{"compound": "monoclinic MgCd2HgSSe3", "space_group": "Pm, monoclinic", "method": "optB88-vdW", "unit cell volume [Å³]": 224.4, "number of atoms in the cell": 8}
{"compound": "SrSnN2", "space_group": "P212121", "method": "r²SCAN", "unit cell volume (16 atoms) [Å³]": 267.5}
{"compound": "CeFe2Al10", "space_group": "Cmcm", "method": "r²SCAN", "unit cell volume (Z = 4) [Å³]": 811.2}
{"compound": "Sn2S3Te", "space_group": "R-3m", "method": "PBEsol", "unit cell volume (hexagonal axes) [Å³]": 918.2, "number of atoms in the cell": 36}
{"compound": "tetragonal NaCdPS4", "space_group": "I-4, tetragonal", "method": "LDA", "unit cell volume (Z = 2) [Å³]": 347.5}
{"compound": "monoclinic InGaTe2S", "space_group": "Cm, monoclinic", "method": "HSE06+D3(BJ)", "unit cell volume [Å³]": 544.2, "number of formula units Z": 4}
{"compound": "orthorhombic Sn2STe", "space_group": "Pmc21, orthorhombic", "method": "LDA", "unit cell volume [Å³]": 215.3, "number of formula units Z": 2}
{"compound": "orthorhombic MgBeTe2 (magnesium beryllium telluride)", "space_group": "Pna21, orthorhombic", "method": "r2SCAN+rVV10", "unit cell volume [Å³]": 439.7, "number of atoms in the cell": 16}
{"compound": "NaBH4", "space_group": "P42/nmc", "method": "revTPSS", "unit cell volume [Å³]": 108.7, "number of atoms in the cell": 12}
{"compound": "antifluorite potassium hexabromoosmate(IV)", "method": "LDA", "unit cell volume [Å³]": 981.4, "number of formula units Z": 4, "volume per atom [Å³]": 27.26}
{"compound": "Hf3Sn", "space_group": "Pm-3n", "method": "r2SCAN+D3(BJ)-ATM", "unit cell volume (8 atoms) [Å³]": 170.9}
{"compound": "monoclinic PbTiGe2O7", "space_group": "C2, monoclinic", "method": "PBEsol", "unit cell volume [Å³]": 283.5, "number of formula units Z": 2}